Computed values

sodalite-type Al₆Ca₄O₁₂S [I4̄3m], (310) surface plane
functional: DFT-r2SCAN
remark: may be polar
surface energy per unit area: 1.55 J/m²

Al₂Ca₃Si₂ [Immm], n-type carriers
functional: r2SCAN + spin-orbit coupling
remark: The undoped crystal's own electrons and holes change the coefficient by 10 μV/K or more up to 10²¹ per cm³ at 300 K, up to 10²¹ at 600 K and up to 10²¹ at 900 K, and the second set's often at heavier doping and lower temperature too. Those values, of which some even have their sign reversed, hang on the overlap, and on giving electrons and holes the same relaxation time. r2SCAN can close a real gap. HSE06 gives these bands no gap
S at carrier concentration 1e+18 cm⁻³ and T = 300 K: 0 μV K⁻¹
S at carrier concentration 1e+19 cm⁻³ and T = 300 K: 0 μV K⁻¹
S at carrier concentration 1e+20 cm⁻³ and T = 300 K: 0 μV K⁻¹
S at carrier concentration 1e+21 cm⁻³ and T = 300 K: 1 μV K⁻¹